Calculations on migration of the gallium interstitial in hexagonal BN (P6<sub>3</sub>/mmc, hexagonal) (charge state +1) with HSE06 yield an E<sub>m</sub> in the (0 0 1) plane of 0.25 eV.
With HSE06, we obtain for migration of the tin interstitial in 4H-SiC (P6<sub>3</sub>mc, hexagonal) (charge state +2) an E<sub>m</sub> in the (0 0 1) plane of 3.56 eV.
Calculations on migration of the palladium interstitial in zinc blende CdTe (charge state 0) with r2SCAN (remark: this method missed its lab check) yield a migration energy for three-dimensional diffusion of 0.31 eV.